Calculated properties

According to DFT-r2SCAN, Sr2Rh3AgSn4 (space group P-4m2) has an energy above hull of 52 meV/atom, a cohesive energy of 4.15 eV/atom, a states at Fermi level of 0.57 per eV per atom, an unenhanced Sommerfeld coefficient of 13.5 mJ/(mol K²), a density of 7.72 g/cm³ and a formation energy with spin-orbit coupling of -0.566 eV/atom.